Computed values

| formula | symmetry | functional | result |
|---|---|---|---|
| Li2PdBr6 | P-31m | rev-vdW-DF2 | volume of the unit cell 228.6 Å³; number of formula units Z 1 |
| In$_3$NaP$_2$S$_2$ | P-4m2, No. 115 | DFT-r2SCAN | volume of the unit cell 211.1 Å³; number of atoms in the cell 8 |
| Sr2Al2O5 | Ima2 | DFT-HSE06 | volume of the unit cell 447.9 Å³; number of formula units Z 4 |
| SnTiHf$_4$Si$_2$O$_{16}$ | P-4m2, No. 115 | MACE-MPA-0 (machine-learned potential) | volume of the unit cell 287.9 Å³; number of atoms in the cell 24 |
| NbZr$_2$CN$_2$ | Pm, No. 6 | DFT-r2SCAN | volume of the unit cell 76.98 Å³; number of formula units Z 1; volume per atom 12.83 Å³ |
| In$_3$GaCu$_2$ | P-4m2, No. 115 | DFT-HSE06 | volume of the unit cell 120.4 Å³; number of formula units Z 1 |
| NaRbZnS2 | P3m1 | BEEF-vdW | volume of the unit cell (5 atoms) 137.0 Å³; volume per atom 27.40 Å³ |
| W$_3$B | Cmcm, No. 63 | DFT-r2SCAN | volume of the unit cell (16 atoms) 212.0 Å³; volume per atom 13.25 Å³ |
| rock salt SiC | - | DFT (LDA) | volume of the unit cell 63.88 Å³; number of formula units Z 4 |
| Ir$_7$Zr$_4$Ge$_6$ | Im-3m, No. 229 | DFT-r2SCAN | volume of the unit cell 548.4 Å³; number of atoms in the cell 34 |
| LiGeSe$_2$ | P-1, No. 2 | DFT-r2SCAN | volume of the unit cell (24 atoms) 571.0 Å³; volume per atom 23.79 Å³ |
| CuZr$_2$As$_3$ | P-4m2, No. 115 | DFT-r2SCAN | volume of the unit cell 110.8 Å³; number of formula units Z 1; volume per atom 18.47 Å³ |
| SrPt2Zn5 | Immm | DFT-r2SCAN | volume of the unit cell 298.2 Å³; number of atoms in the cell 16; volume per atom 18.64 Å³ |
| Co$_4$Pt | I4/m, No. 87 | DFT-PBEsol | volume of the unit cell (10 atoms) 114.2 Å³ |
| Al$_3$Cu$_2$Tb | P6/mmm, No. 191 | DFT-r2SCAN | volume of the unit cell 98.52 Å³; number of formula units Z 1 |
| In$_3$Zr$_2$Sc$_3$ | P6$_3$/mcm, No. 193 | DFT-r2SCAN | volume of the unit cell 380.5 Å³; number of atoms in the cell 16 |